Calculated properties

With r2SCAN, we obtain for Nb2FePtSn2 in I-42d (at 300 K) a phononic part of the thermal conductivity of 9.6 W/(m·K), an isotope-pure lattice thermal conductivity (LTC) of 9.7 W/(m·K), a lattice thermal conductivity κL for 100 nm grains of 5.3 W/(m·K), a thermal diffusivity due to phonons of 4.7 mm²/s, an isochoric volumetric heat capacity of 2.05 MJ/(m³ K) and a heat-capacity-weighted mean anharmonic linewidth relative to frequency (%) of 0.60.